compound & symmetry & method & E_b (lowest direct exciton) [eV] & n(589 nm) with excitonic effects \\
\hline
monoclinic C6H2Cl4 & P2_1/c, monoclinic & HSE06+BSE & 1.446 & 1.995 \\